| Formula | Symmetry | Functional | Plasma frequency ωp [eV] | Fermi velocity vF (rms) [×10⁵ m/s] | Interconnect figure of merit ρλ [×10⁻¹⁶ Ω m²] | ωp,min [eV] | Largest principal value of ωp [eV] | ρλ along the most favorable axis [×10⁻¹⁶ Ω m²] |
|---|---|---|---|---|---|---|---|---|
| VMn₂NiP₂ | Pmc2₁, No. 26 | r2SCAN | 0.34 | 0.79 | 370 | 0.31 | 0.35 | 341 |